Compound	Symmetry	Method	Remark	Result
Co2TiSi	Fm-3m	DFT-r2SCAN	-	volume of the conventional unit cell (Z = 4) 186.2 Å³
NiRu	R-3m	DFT-PBE	-	conventional cell volume (hexagonal axes, Z = 6) 151.1 Å³; volume per atom 12.59 Å³
awaruite (FeNi3)	-	r2SCAN+rVV10	-	unit-cell volume 43.02 Å³; number of atoms in the cell 4
Ti4SnSiN2	P-6m2	DFT-r2SCAN	-	unit-cell volume 106.3 Å³; number of atoms in the cell 8; volume per atom 13.29 Å³
Na2UNpN4	P2/m	DFT-r2SCAN	-	unit cell volume 119.4 Å³; number of atoms in the cell 8
Ag3Au3Sn2	P-6m2	PET-OMAD-S (machine-learned potential)	-	volume of the conventional unit cell (Z = 1) 146.4 Å³; volume per atom 18.30 Å³
CaWSe4	P2/c	DFT-HSE06	-	volume of the conventional unit cell (12 atoms) 305.6 Å³
BaPdSi2Ge	Fmm2	BLYP	-	unit cell volume (20 atoms) 454.6 Å³; volume per atom 22.73 Å³
CIPS (copper indium thiophosphate)	-	r2SCAN+rVV10	-	volume of the unit cell 840.4 Å³; number of atoms in the cell 40
Sc4BSe3	R-3m	DFT-r2SCAN	-	volume of the unit cell (hexagonal axes) 461.5 Å³; number of formula units Z 3; volume per atom 19.23 Å³
Sr4Mn4Sn3Ge	I4mm	DFT-r2SCAN	not the ground state	unit cell volume 661.7 Å³; number of formula units Z 2
Cs2TaOBr5	I4mm	DFT-r2SCAN	-	conventional cell volume 628.3 Å³; number of atoms in the cell 18; volume per atom 34.91 Å³
CaRu2Ge2	P4/nmm	DFT-r2SCAN	-	conventional cell volume (10 atoms) 179.3 Å³
Sb2Se2Te	R3m	PET-OMat-S+D3(BJ) (machine-learned potential)	-	cell volume V (hexagonal axes) 420.1 Å³; number of formula units Z 3
GeSe2	P-3m1	PBE+D3(BJ)	-	unit-cell volume (Z = 1) 66.67 Å³; volume per atom 22.22 Å³
Sc2Al3GaN6	Cm	PET-OMAD-S (machine-learned potential)	-	cell volume 228.2 Å³; number of atoms in the cell 24
Au2Sn	Pnma	DFT-r2SCAN	-	unit-cell volume (12 atoms) 249.6 Å³; volume per atom 20.80 Å³
GeSiS4	I-4	PET-OMAD-S (machine-learned potential)	-	volume of the unit cell 272.0 Å³; number of formula units Z 2; volume per atom 22.66 Å³
ScAl3O6	R3	DFT-r2SCAN	-	unit cell volume (hexagonal axes, Z = 3) 276.3 Å³
GeSi3	R3m	Tersoff (force field)	-	unit cell volume (hexagonal axes) 247.7 Å³; number of formula units Z 3
BaIn2B2O7	Cmcm	DFT-PBEsol	-	cell volume V 672.4 Å³; number of atoms in the cell 48
zinc(II) sulfide	P3m1	SevenNet-0 (machine-learned potential)	-	unit cell volume (20 atoms) 405.0 Å³; volume per atom 20.25 Å³
Sc2Pd2PBiO2	P4mm	r2SCAN+D3(BJ)-ATM	-	unit cell volume (Z = 1) 134.0 Å³
Mn5Ru	Amm2	r2SCAN+rVV10	-	unit cell volume 130.9 Å³; number of formula units Z 2; volume per atom 10.91 Å³
BaCuAgSnS3Se	P1	DFT-HSE06	-	conventional cell volume 206.1 Å³; number of atoms in the cell 8
Tl3PrY2Se6	C2/m	r2SCAN+rVV10	-	volume of the unit cell (Z = 2) 703.7 Å³
TiMoS2Se2	P3m1	optB88-vdW	-	conventional cell volume (6 atoms) 123.3 Å³
MgZn3S2Se2	R3m	DFT-PBEsol	-	unit cell volume (hexagonal axes) 419.5 Å³; number of formula units Z 3; volume per atom 17.48 Å³
bismuth telluride chloride	P63mc	PBE+D3(BJ)	-	unit cell volume (6 atoms) 194.4 Å³
chalcopyrite cadmium tin diphosphide	I-42d	r2SCAN+rVV10	-	unit cell volume 403.2 Å³; number of atoms in the cell 16
La4AlInO	I4mm	DFT-HSE06	-	cell volume V (14 atoms) 416.8 Å³; volume per atom 29.77 Å³
Ag2In2GeSe6	Cc	revTPSS	-	volume of the conventional unit cell 1154 Å³; number of atoms in the cell 44